Calculated properties

Within SevenNet-0 (machine-learned potential), tetragonal Li₂KSbS₄ (I4̄2m) is found to have a lowest zone-center optical phonon frequency (negative if imaginary) of 73.63 1/cm.

rhombohedral Al₄InP₅ (R3m) (pressurized to 4.5 GPa) was studied in Hartree-Fock, where its lowest zone-center optical phonon frequency (negative if imaginary) equals 63.93 1/cm.